First-principles data

[r²SCAN shifted to the HSE06 gap] KNa(O2)3 (P-1, triclinic): E_onset (direct absorption, α = 10/μm) = 1.42 eV, theoretical maximum power conversion efficiency of a 0.5 μm thick solar cell from direct absorption = 31.7 %
[r²SCAN+U shifted to the HSE06 gap] K3MnO4 (P213): E_onset (direct absorption, α = 10/μm) = 3.87 eV, absorption coefficient at 589 nm from direct transitions = 0.00 per μm, theoretical maximum power conversion efficiency of a 0.5 μm thick solar cell from direct absorption = 0.3 %